DFT-r2SCAN gives ScTeCl in #59 (remark: doubtful: it includes the strain energy of another functional's geometry) a formation enthalpy of -1.86 eV atom⁻¹.
DFT-HSE06 predicts that AlIn3Sb4 in #160 has a formation enthalpy of -0.23 eV atom⁻¹.
DFT-HSE06 predicts that HgRhIr2La2 in #12 has a formation enthalpy of -0.60 eV atom⁻¹.
DFT-r2SCAN predicts that Mn7Hf5 in #164 has a formation enthalpy of -0.12 eV atom⁻¹.
DFT-r2SCAN predicts that YCrB4-type AlTmB4 has a formation enthalpy of -0.57 eV atom⁻¹.
r2SCAN+U gives TlCaCrF6 in Imma a formation enthalpy of -3.20 eV atom⁻¹.
r2SCAN+rVV10 gives SnZnAg2Te4 in #82 a formation enthalpy of -0.23 eV atom⁻¹.
DFT-r2SCAN gives InZn28 in #217 a formation enthalpy of 0.07 eV atom⁻¹.
DFT-r2SCAN gives Zr4RhPd3 in Pm a formation enthalpy of -0.73 eV atom⁻¹.
r2SCAN+rVV10 predicts that C14H10Co2O10 in #2 has a formation enthalpy of -0.48 eV atom⁻¹.
DFT-r2SCAN gives PaCd2Na3S6 in #12 a formation enthalpy of -1.39 eV atom⁻¹.
DFT-r2SCAN predicts that SnGeO4 in #65 has a formation enthalpy of -1.83 eV atom⁻¹.